DFT results

| crystal | symmetry | functional | remark | net magnetic moment per f.u. [Bohr magnetons] |
|---|---|---|---|---|
| BaBePH | P3m1 | PBE | - | 0.00 |
| Be3Ti4N6 | R3m | r²SCAN | - | 0.00 |
| FePt2In | P4/mmm | HSE06 | not the ground state | 3.67 |
| L10 CoPt | - | PBEsol | - | 2.22 |
| ScVWO7 | C2/m | r2SCAN+rVV10 | - | 0.00 |
| Sr$_{2}$Co$_{3}$ | P$\bar{3}$m1 | r2SCAN+rVV10 | - | 0.00 |
| magnesium tungstate | Cmcm | r²SCAN | - | 0.00 |
| LuScOsPt | F$\bar{4}$3m | PBEsol | - | 0.00 |
| CaLaCoNiAl$_{4}$ | P2$_{1}$/m | r²SCAN | - | 0.00 |
| LuHfReNi | F$\bar{4}$3m | r²SCAN | - | 0.22 |
| Ti2ReCo2Be | P4/mmm | r²SCAN | - | 0.00 |
| magnesium bismuthate | P$\bar{3}$1m | r2SCAN+rVV10 | - | 0.00 |
| Sc$_{2}$V$_{3}$O$_{8}$ | C2/m | r2SCAN+rVV10 | other calculations of this phase find no net moment | 5.00 |
| Mn$_{3}$Fe$_{2}$Si$_{3}$ | P6$_{3}$/mcm | r²SCAN | - | 12.92 |
| SrCoF$_{6}$ | R$\bar{3}$m | PBEsol | other calculations of this phase find no net moment | 1.00 |
| NaSrHg | Pnma | r2SCAN+rVV10 | - | 0.00 |